Computed values

## PtSeTe/HfS$_{2}$ bilayer
r²SCAN+rVV10 results
remark: unreliable, as it has next to no gap
interface binding energy: 14.35 meV Å⁻²
interlayer distance d: 3.543 Å
interfacial dipole: -0.193 eV